Calculated properties

Formula  Symmetry  Functional  Remark  Result
Sc2CrGa3  P63/mmc  r²SCAN  -  cell volume (Z = 2) 206.4 Å³
La₂AsN  P4/mmm  PET-OMat-S (machine-learned potential)  -  volume of the unit cell 98.67 Å³; number of atoms in the cell 4; volume per atom 24.67 Å³
Cu₃CaTe₄  P-43m  r²SCAN+rVV10  -  cell volume 204.0 Å³; number of atoms in the cell 8
BaMg₂Si₂  I4/mmm  SevenNet-l3i5 (machine-learned potential)  -  unit cell volume 240.7 Å³; number of formula units Z 2
A-type Ho₂O₃  -  r²SCAN  not the ground state  unit cell volume 67.00 Å³; number of atoms in the cell 5
YRu  Pm-3m  PBEsol  -  conventional cell volume (Z = 1) 37.73 Å³; volume per atom 18.86 Å³
Ti₂AlB₂  Cmmm  r²SCAN  -  cell volume 113.2 Å³; number of formula units Z 2
CaPdF₄  I4/mcm  r²SCAN  -  unit cell volume 321.8 Å³; number of formula units Z 4; volume per atom 13.41 Å³
C40 TaSi2  P6422  r²SCAN0  -  cell volume (9 atoms) 127.8 Å³
LiLaSe2  R-3m  HSEsol  -  unit cell volume (hexagonal axes, 12 atoms) 300.8 Å³
Al₂STe₂  I4₁md  HSE06  -  cell volume V 688.8 Å³; number of formula units Z 4; volume per atom 34.44 Å³
RbCuCoTe₂  I-4m2  PBEsol  -  conventional cell volume 250.1 Å³; number of formula units Z 2